First-principles data

[r²SCAN+rVV10] film of cubic ZnSe(100) on cubic KH(100): work of separation = 0.79 J/m², shortest distance across = 1.69 Å, interface dipole = 2.56 eV
[r²SCAN+rVV10 with HSE06 band edges] cubic HfO2(110)/monoclinic SrBiO3(10-1) interface: valence offset (film less substrate) = -1.44 eV, conduction offset (film less substrate) = 2.90 eV
[r²SCAN+rVV10 shifted to the HSE06 gap] H3 I1 S1 (space group R3m): refractive index at long wavelengths = 2.09, electronic permittivity = 4.37, refractive index at 589 nm = 2.17, birefringence at long wavelengths = 0.230, birefringence at 589 nm = 0.268, Abbe number = 18
[r2SCAN] P1 Ti1 V1 (space group Pnma): volume = 13.4 Å³ per atom